At the r2SCAN+rVV10 level, ZrSe$_{3}$ monolayer contacted by Nb$_{2}$CS$_{2}$ shows an unrelaxed W$_{sep}$ of 0.330 J/m², an interlayer spacing at the contact of 3.323 Å, a WF of the contact of 5.612 eV and a vacuum level with the sheet relative to that without it of -0.199 eV.
According to r2SCAN+rVV10, ZrS$_{2}$ monolayer contacted by WSi$_{2}$(110) has an unrelaxed W$_{sep}$ of 0.981 J/m², an interlayer spacing at the contact of 2.62 Å, a WF of the contact of 4.29 eV and a vacuum level with the sheet relative to that without it of 0.934 eV.
According to r2SCAN+rVV10, Bi$_{2}$Se$_{3}$ monolayer contacted by RuO$_{2}$(110) has an unrelaxed W$_{sep}$ of 0.393 J/m², an interlayer spacing at the contact of 2.19 Å, a WF of the contact of 5.47 eV and a vacuum level with the sheet relative to that without it of -0.110 eV.
According to r2SCAN+rVV10, monolayer WSi2N4 on VN(100) has an unrelaxed W$_{sep}$ of 0.437 J/m², an interlayer spacing at the contact of 3.216 Å, a WF of the contact of 3.794 eV and a vacuum level with the sheet relative to that without it of -0.248 eV.
According to r2SCAN+rVV10, MoSSe monolayer (Se side down) contacted by Y(10$\bar{1}$0) has an unrelaxed W$_{sep}$ of 1.691 J/m², an interlayer spacing at the contact of 2.136 Å, a WF of the contact of 3.497 eV and a vacuum level with the sheet relative to that without it of 1.528 eV.
At the r2SCAN+rVV10 level, ZrS$_{2}$ monolayer contacted by Al(110) shows an unrelaxed W$_{sep}$ of 0.942 J/m², an interlayer spacing at the contact of 2.33 Å, a WF of the contact of 4.04 eV and a vacuum level with the sheet relative to that without it of 1.17 eV.
According to r2SCAN+rVV10, MoS$_{2}$ monolayer contacted by Zr(0001) has an unrelaxed W$_{sep}$ of 3.199 J/m², an interlayer spacing at the contact of 1.803 Å, a WF of the contact of 4.422 eV and a vacuum level with the sheet relative to that without it of 0.471 eV.
According to r2SCAN+rVV10, GaS monolayer contacted by VTe$_{2}$ has an unrelaxed W$_{sep}$ of 0.276 J/m², an interlayer spacing at the contact of 3.42 Å, a WF of the contact of 4.82 eV and a vacuum level with the sheet relative to that without it of -0.0687 eV.
According to r2SCAN+rVV10, PtTe$_{2}$ monolayer contacted by Ti$_{3}$C$_{2}$Cl$_{2}$ has an unrelaxed W$_{sep}$ of 0.236 J/m², an interlayer spacing at the contact of 3.60 Å, a WF of the contact of 4.53 eV and a vacuum level with the sheet relative to that without it of 0.108 eV.
According to r2SCAN+rVV10, monolayer MoTe2 on Cu(100) has an unrelaxed W$_{sep}$ of 1.00 J/m², an interlayer spacing at the contact of 2.51 Å and a WF of the contact of 4.66 eV.
According to r2SCAN+rVV10, monolayer α-In2Se3 (tetrahedral In down) on Y(0001) (remark: the sheet didn't stay whole) has an unrelaxed W$_{sep}$ of 5.562 J/m², an interlayer spacing at the contact of 1.92 Å, a WF of the contact of 3.380 eV and a vacuum level with the sheet relative to that without it of 1.837 eV.
According to r2SCAN+rVV10, monolayer ZrSe2 on CoSi2(111) has an unrelaxed W$_{sep}$ of 0.710 J/m², an interlayer spacing at the contact of 2.543 Å, a WF of the contact of 5.203 eV and a vacuum level with the sheet relative to that without it of -0.181 eV.